| crystal | space group | system | theory | superconducting temperature by anisotropic Eliashberg theory in r2SCAN, with any correction for spin-orbit coupling [K] |
|---|---|---|---|---|
| Mo4Ge3Si | R3 | spin-orbit: if heavy | anisotropic Eliashberg theory in r2SCAN | 9.8 |